DFT results

crystal & space group & method & remark & result & expt. \\
\hline
amorphous Zn0.5In0.39Sn0.11O1.305 & - & r2SCAN+rVV10 & a learned potential made the glass & vibrational entropy at 300 K 2.75 k_B per atom; zero-point energy 59.4 meV/atom & - \\
trigonal Co2Ag3Ru & #156 & PBEsol+DMFT & - & electronic heat capacity coefficient γ 61.32 mJ/(mol K²) & - \\
Nd2WO6 & P212121 & DFT-r2SCAN & - & vibrational entropy (50 K) 17.1 J/(mol K); vibrational entropy (100 K) 55.8 J/(mol K); vibrational entropy (200 K) 132.3 J/(mol K); vibrational entropy (298 K) 195.3 J/(mol K); vibrational entropy (600 K) 331.2 J/(mol K); vibrational entropy (1000 K) 440.1 J/(mol K) & Nd2WO6 (C2/c): standard entropy 221 J/(mol K) \\
cubic MgSr3O & #221 & DFT-r2SCAN & - & lowest optical phonon at the zone centre (negative if imaginary) 90.64 cm⁻¹; mean linear thermal expansion coefficient at 300 K 22.69 10⁻⁶/K; mean Grüneisen parameter at 300 K 1.722; heat capacity at constant pressure at 300 K 126.55 J/(mol K); entropy at 298.15 K 200.15 J/(mol K) & - \\
tetragonal NbMo4N4 & #87 & PBEsol+DMFT & - & electronic heat capacity coefficient γ 7.317 mJ/(mol K²) & - \\
TiBrClI & P21/m & PBEsol+DMFT & - & electronic heat capacity coefficient γ 17.356 mJ/(mol K²) & - \\
Sr2TiPt4Ga3 & P-4m2 & DFT-r2SCAN & - & energy above hull 33 meV/atom; cohesive energy 4.86 eV/atom; states at Fermi level 0.42 per eV per atom; unenhanced Sommerfeld coefficient 10.0 mJ/(mol K²); density 10.24 g/cm³; formation energy with spin-orbit coupling -0.896 eV/atom & - \\
amorphous Si0.89La0.11O0.51N0.95 & - & r2SCAN+rVV10 & a learned potential made the glass & vibrational entropy at 300 K 1.50 k_B per atom; zero-point energy 104 meV/atom & - \\
orthorhombic In3Au2Y & #26 & DFT-r2SCAN & - & energy above hull 57 meV/atom; cohesive energy 3.56 eV/atom; states at Fermi level 0.36 per eV per atom; unenhanced Sommerfeld coefficient 5.16 mJ/(mol K²); density 10.14 g/cm³; formation energy with spin-orbit coupling -0.551 eV/atom & - \\
monoclinic AuMoTa & #11 & DFT-r2SCAN & - & energy above hull 66 meV/atom; cohesive energy 5.75 eV/atom; states at Fermi level 0.65 per eV per atom; unenhanced Sommerfeld coefficient 4.59 mJ/(mol K²); density 15.53 g/cm³; formation energy with spin-orbit coupling -0.104 eV/atom & - \\
LiNbO3-type magnesium metastannate (MgSnO3) & - & a learned potential, quasi-harmonic to first order, at constant pressure, without any electrons' part, on a structure that the potential relaxed and DFT didn't & - & heat capacity at constant pressure at 300 K by a learned potential 92.5 J/(mol K) & - \\
trigonal NbCu2As2 & #164 & PBEsol+DMFT & - & electronic heat capacity coefficient γ 10.365 mJ/(mol K²) & - \\